DFT results

[r2SCAN meta-GGA] brannerite-type thorium titanate: lattice thermal conductivity along a at 300 K by the Boltzmann equation in r2SCAN = 2.91 W/(m K), lattice thermal conductivity along b at 300 K by the Boltzmann equation in r2SCAN = 4.80 W/(m K), lattice thermal conductivity along c at 300 K by the Boltzmann equation in r2SCAN = 2.63 W/(m K), free path beyond which half of the heat is carried at 300 K by the Boltzmann equation in r2SCAN = 14.2 nm, mean lattice thermal conductivity with one isotope of each element at 300 K by the Boltzmann equation in r2SCAN = 3.64 W/(m K), share of the heat-carrying phonons' scattering that is by four-phonon collisions at 300 K by the Boltzmann equation in r2SCAN = 14.9 %
[r2SCAN meta-GGA] In2Ga4O9 in P-3c1: lattice thermal conductivity along a at 300 K by the Boltzmann equation in r2SCAN = 6.34 W/(m K), lattice thermal conductivity along b at 300 K by the Boltzmann equation in r2SCAN = 6.34 W/(m K), lattice thermal conductivity along c at 300 K by the Boltzmann equation in r2SCAN = 8.68 W/(m K), free path beyond which half of the heat is carried at 300 K by the Boltzmann equation in r2SCAN = 43.6 nm, mean lattice thermal conductivity with one isotope of each element at 300 K by the Boltzmann equation in r2SCAN = 7.19 W/(m K), share of the heat-carrying phonons' scattering that is by four-phonon collisions at 300 K by the Boltzmann equation in r2SCAN = 7.0 %
[r2SCAN meta-GGA] Ba2CaUO6 in P2_1/c: lattice thermal conductivity along a at 300 K by the Boltzmann equation in r2SCAN = 1.65 W/(m K), lattice thermal conductivity along b at 300 K by the Boltzmann equation in r2SCAN = 1.56 W/(m K), lattice thermal conductivity along c at 300 K by the Boltzmann equation in r2SCAN = 1.53 W/(m K), free path beyond which half of the heat is carried at 300 K by the Boltzmann equation in r2SCAN = 11.8 nm, mean lattice thermal conductivity with one isotope of each element at 300 K by the Boltzmann equation in r2SCAN = 1.56 W/(m K), share of the heat-carrying phonons' scattering that is by four-phonon collisions at 300 K by the Boltzmann equation in r2SCAN = 22.2 %
[r2SCAN+rVV10] Cu2MgGeTe4 in I-42m: lattice thermal conductivity along a at 300 K by the Boltzmann equation in r2SCAN = 6.68 W/(m K), lattice thermal conductivity along b at 300 K by the Boltzmann equation in r2SCAN = 6.68 W/(m K), lattice thermal conductivity along c at 300 K by the Boltzmann equation in r2SCAN = 5.22 W/(m K), free path beyond which half of the heat is carried at 300 K by the Boltzmann equation in r2SCAN = 93.8 nm, mean lattice thermal conductivity with one isotope of each element at 300 K by the Boltzmann equation in r2SCAN = 6.31 W/(m K), share of the heat-carrying phonons' scattering that is by four-phonon collisions at 300 K by the Boltzmann equation in r2SCAN = 18.0 %
[r2SCAN+rVV10] YGeSbTe4 in Cm: lattice thermal conductivity along a at 300 K by the Boltzmann equation in r2SCAN = 1.47 W/(m K), lattice thermal conductivity along b at 300 K by the Boltzmann equation in r2SCAN = 2.59 W/(m K), lattice thermal conductivity along c at 300 K by the Boltzmann equation in r2SCAN = 0.91 W/(m K), free path beyond which half of the heat is carried at 300 K by the Boltzmann equation in r2SCAN = 28.0 nm, mean lattice thermal conductivity with one isotope of each element at 300 K by the Boltzmann equation in r2SCAN = 1.70 W/(m K), share of the heat-carrying phonons' scattering that is by four-phonon collisions at 300 K by the Boltzmann equation in r2SCAN = 7.0 %
[r2SCAN meta-GGA] BaCuScS3 in Cmcm: lattice thermal conductivity along a at 300 K by the Boltzmann equation in r2SCAN = 4.32 W/(m K), lattice thermal conductivity along b at 300 K by the Boltzmann equation in r2SCAN = 2.38 W/(m K), lattice thermal conductivity along c at 300 K by the Boltzmann equation in r2SCAN = 2.77 W/(m K), free path beyond which half of the heat is carried at 300 K by the Boltzmann equation in r2SCAN = 17.2 nm, mean lattice thermal conductivity with one isotope of each element at 300 K by the Boltzmann equation in r2SCAN = 3.18 W/(m K), share of the heat-carrying phonons' scattering that is by four-phonon collisions at 300 K by the Boltzmann equation in r2SCAN = 8.5 %
[r2SCAN+rVV10] CdZnPb2As4 in I-4 (remark: without scattering by electrons; metallic, and in good metals electrons carry most of the heat; the lattice part leaves out scattering by electrons, so may be too high): lattice thermal conductivity along a at 300 K by the Boltzmann equation in r2SCAN = 8.14 W/(m K), lattice thermal conductivity along b at 300 K by the Boltzmann equation in r2SCAN = 8.14 W/(m K), lattice thermal conductivity along c at 300 K by the Boltzmann equation in r2SCAN = 7.39 W/(m K), mean lattice thermal conductivity with one isotope of each element at 300 K by the Boltzmann equation in r2SCAN = 7.95 W/(m K), lattice thermal conductivity in its best direction at 300 K by the Boltzmann equation in r2SCAN = 8.14 W/(m K)
[r2SCAN meta-GGA] LiNbO2 in P63/mmc: lattice thermal conductivity along a at 300 K by the Boltzmann equation in r2SCAN = 27.52 W/(m K), lattice thermal conductivity along b at 300 K by the Boltzmann equation in r2SCAN = 27.52 W/(m K), lattice thermal conductivity along c at 300 K by the Boltzmann equation in r2SCAN = 5.32 W/(m K), free path beyond which half of the heat is carried at 300 K by the Boltzmann equation in r2SCAN = 21.7 nm, mean lattice thermal conductivity with one isotope of each element at 300 K by the Boltzmann equation in r2SCAN = 20.41 W/(m K), share of the heat-carrying phonons' scattering that is by four-phonon collisions at 300 K by the Boltzmann equation in r2SCAN = 15.4 %
[r2SCAN meta-GGA] BeGeP2 in I-42d: lattice thermal conductivity along a at 300 K by the Boltzmann equation in r2SCAN = 66.47 W/(m K), lattice thermal conductivity along b at 300 K by the Boltzmann equation in r2SCAN = 66.47 W/(m K), lattice thermal conductivity along c at 300 K by the Boltzmann equation in r2SCAN = 69.89 W/(m K), free path beyond which half of the heat is carried at 300 K by the Boltzmann equation in r2SCAN = 517.4 nm, mean lattice thermal conductivity with one isotope of each element at 300 K by the Boltzmann equation in r2SCAN = 80.79 W/(m K), share of the heat-carrying phonons' scattering that is by four-phonon collisions in r2SCAN at 300 K = 5.4 %
[r2SCAN meta-GGA] gallium tantalate in Pnc2: lattice thermal conductivity along a at 300 K by the Boltzmann equation in r2SCAN = 7.45 W/(m K), lattice thermal conductivity along b at 300 K by the Boltzmann equation in r2SCAN = 7.59 W/(m K), lattice thermal conductivity along c at 300 K by the Boltzmann equation in r2SCAN = 5.05 W/(m K), mean lattice thermal conductivity with one isotope of each element at 300 K by the Boltzmann equation in r2SCAN = 6.72 W/(m K), share of the heat-carrying phonons' scattering that is by four-phonon collisions at 300 K by the Boltzmann equation in r2SCAN = 4.5 %, lattice thermal conductivity in its best direction at 300 K by the Boltzmann equation in r2SCAN = 7.59 W/(m K)
[r2SCAN+rVV10] PaOI2 in R3m (remark: without scattering by spins): lattice thermal conductivity along a at 300 K by the Boltzmann equation in r2SCAN = 9.51 W/(m K), lattice thermal conductivity along b at 300 K by the Boltzmann equation in r2SCAN = 9.51 W/(m K), lattice thermal conductivity along c at 300 K by the Boltzmann equation in r2SCAN = 1.07 W/(m K), mean lattice thermal conductivity with one isotope of each element at 300 K by the Boltzmann equation in r2SCAN = 6.70 W/(m K), lattice thermal conductivity in its best direction at 300 K by the Boltzmann equation in r2SCAN = 9.51 W/(m K)
[r2SCAN+rVV10] HgCd3Te4 in P-43m: lattice thermal conductivity along a at 300 K by the Boltzmann equation in r2SCAN = 1.25 W/(m K), lattice thermal conductivity along b at 300 K by the Boltzmann equation in r2SCAN = 1.25 W/(m K), lattice thermal conductivity along c at 300 K by the Boltzmann equation in r2SCAN = 1.25 W/(m K), free path beyond which half of the heat is carried at 300 K by the Boltzmann equation in r2SCAN = 14.0 nm, mean lattice thermal conductivity with one isotope of each element at 300 K by the Boltzmann equation in r2SCAN = 1.25 W/(m K), share of the heat-carrying phonons' scattering that is by four-phonon collisions at 300 K by the Boltzmann equation in r2SCAN = 38.7 %